First-principles data

Formula  Space group  Functional  Result
AlIn3N3As  Cm  MACE-MPA-0 (machine-learned potential)  unit cell volume (16 atoms) 270.0 Å³
intermetallic Ba4CoNi3Ga8  Cm  PET-OMat-S (machine-learned potential)  volume of the conventional unit cell 720.3 Å³; number of atoms in the cell 32
Ca6Mg2Sb2Te5  R-3m  r²SCAN+rVV10  cell volume (hexagonal axes) 1384 Å³; number of formula units Z 3
magnesium zinc oxide Mg4Zn3O7  I4/mmm  DFT-PBEsol  unit cell volume (Z = 2) 266.7 Å³
rhombohedral LaAlO3  R-3c  LAK  unit cell volume (hexagonal axes, Z = 6) 334.2 Å³
Ta3Mo  P4/nmm  DFT-PBEsol  cell volume 135.6 Å³; number of formula units Z 2
indium sulfide In4S5  I4/m  r²SCAN+rVV10  volume of the conventional unit cell (Z = 2) 396.2 Å³; volume per atom 22.01 Å³
hafnium manganese phosphide HfMnP  P4/nmm  PET-OMat-S (machine-learned potential)  cell volume (6 atoms) 86.55 Å³
Ti2Nd2O5Se2  I4/mmm  DFT-r2SCAN  conventional cell volume (Z = 2) 364.5 Å³; volume per atom 16.57 Å³
InBNP  P3m1  DFT-r2SCAN  cell volume (Z = 1) 55.45 Å³; volume per atom 13.86 Å³
lanthanum scandium oxide  P2_1/m  SevenNet-l3i5+D3(BJ) (machine-learned potential)  unit cell volume (10 atoms) 157.1 Å³; volume per atom 15.71 Å³
B4N2AsP  P1  GFN1-xTB (tight binding)  unit-cell volume (8 atoms) 81.68 Å³; volume per atom 10.21 Å³